* Ba2GeP2 (space group P21/c), Sn substituting for Ge, 1 in 8: SevenNet-0 (machine-learned potential) substitution energy 0.2 eV
* Ba2LaRu3O12 (space group C2/m): DFT (r2SCAN) volume 14 Å³ per atom
* MgCuAl3 (space group P21/m): DFT (r2SCAN) quadrupole coupling size (Cu) 8.86 MHz, highest NQR line (Cu) 5.10 MHz
* 2H-gallium arsenide, H interstitial defect: the study of a defect in DD-RSH-CAM (with r2SCAN's lattice and size correction) defect's donor level by DD-RSH-CAM, below the conduction-band bottom 0.69 eV, defect's acceptor level by DD-RSH-CAM, above the valence-band top 0.83 eV, defect's deepest level by DD-RSH-CAM, from the nearer band edge 0.69 eV, formation energy of interstitial H⁺ at the valence-band top, from H2 gas, by DD-RSH-CAM 1.49 eV
* Y3Ni2Ir7 (space group R-3m): DFT (r2SCAN) electrons per atom (filled shells, Y 4d) 2.1, band centre from the Fermi level (filled shells, Y 4d) -2.93 eV, electrons per atom (filled shells, Ni 3d) 8.8, band centre from the Fermi level (filled shells, Ni 3d) -1.93 eV, electrons per atom (filled shells, Ir 5d) 8.0, band centre from the Fermi level (filled shells, Ir 5d) -3.17 eV
* AgCuAl2Te4 (space group I-42m): HSE06+SOC undoped Seebeck coefficient with scattering by density of states (900 K) -603 μV/K
* zinc-blende CdSe (space group F-43m): HSE06+SOC undoped Seebeck coefficient with scattering by density of states (900 K) -767 μV/K
* Cd5SeTe4 (space group I-4m2), neutral Cd interstitial, 30-atom cell, from the pure elements: hybrid DFT (HSE06) (remark: doubtful: it includes the strain energy of another functional's geometry) formation energy 2.2 eV
* aluminium vanadate (space group C2/m), Al vacancy, in the growth that favours it most: r2SCAN with HSE06 band edges (remark: further charges may be stable) formation energy with Fermi level in mid gap 4.93 eV
* beta-silicon nitride (space group P63/m), defect pair of C substituting for N and Ge substituting for Si: hybrid DFT (HSE06) (remark: shallow levels aren't counted) highest stable charge 1 e
* CaY4S7 (space group Cm): DFT (r2SCAN) rms displacement along one axis at 0 K (Ca) 0.050 Å, rms displacement along one axis at 0 K (Y) 0.042 Å, rms displacement along one axis at 0 K (S) 0.054 Å
* Sr2Rh3Sn5 (space group Ibam): DFT (r2SCAN) formation energy -0.6 eV per atom